DFT results

formula; symmetry; system; theory; remark; result; expt.
Be2NbSi2N5; #156; -; r2SCAN; -; "ρ 4.20 g/cm³; cohesive energy (E_coh) 5.91 eV/atom"; -
Pt2NiSi; #140; -; r2SCAN; -; "flat-surface solar absorptance 40 %; LSPR quality factor −ε′/ε″ (λ = 633 nm) 0.00; reflectance at 633 nm 62 %; visible light transmittance of a film 10 nm thick 15 %"; -
Cu2ZnGeTe4; I-4; -0.8% biaxial strain in the (001) plane; LDA; -; "energy relative to the unstrained structure 0.857 meV per atom; mean biaxial stress (tension positive) -0.638 GPa"; -
hexagonal TaB2; -; -; PBEsol; -; "elastic constant C33 477.0 GPa; elastic constant C44 227.2 GPa; largest normal-mode wavenumber at the simulation cell's Brillouin-zone center 816.4 cm-1; Poisson's ratio νH in the Hill approximation 0.228; speed of sound (longitudinal, polycrystalline) 6.980 km/s; polycrystalline transverse sound velocity 4.144 km/s"; -
Y2SbTe5; #38; -; PBEsol; -; "ρ 6.73 g/cm³; DOS at EF 0.39 per eV per atom"; -
zinc-blende ZnS; F-43m; +2.4% biaxial strain in the (001) plane; PBEsol; -; compression modulus 74 GPa; unstrained ZnS (zincblende, F-43m): bulk modulus 77 GPa (low-temperature limit)
CuVO3; R3c; -; r2SCAN; -; "clamped-ion dielectric permittivity ε(∞) 17.46; min. optical phonon freq. (Γ point) 121 cm-1; highest zone-centre vibrational frequency including the LO shift 780 cm-1; mean polar phonon frequency 251 cm-1"; -
Lu2ReO4F5; #15; -; r2SCAN; without LO-TO splitting; highest-frequency Γ mode without LO–TO splitting 1023 cm-1; -